{"compound": "AgPbPuCl6", "space_group": "P4_2nm", "method": "r2SCAN+U", "total spin moment [μB per formula unit]": 5.00}
{"compound": "Sr7Au3", "space_group": "P63mc", "method": "GGA-PBE", "total magnetic moment [μB/formula unit]": 0.00}
{"compound": "Mn2HfSnO6", "space_group": "R3", "method": "r2SCAN+U+rVV10", "magnetic moment [μB per formula unit]": 0.00}
{"compound": "Hf2CrN", "space_group": "P6_3/mmc", "method": "r²SCAN", "remark": "not the ground state", "magnetic moment [μB per formula unit]": 2.48}